Pd₅Pt (Cmmm, orthorhombic); r2SCAN meta-GGA; total spin moment 2.17 μB/formula unit
MnRh2In (P4/mmm); AM05; total spin moment 4.41 μB/formula unit
Pb2NbS2 (R3m); r2SCAN+rVV10; total spin moment 0.00 μB/formula unit
BaBi2Ta2O9 (Fmm2); HSE06 hybrid DFT; total spin moment 0.00 μB/formula unit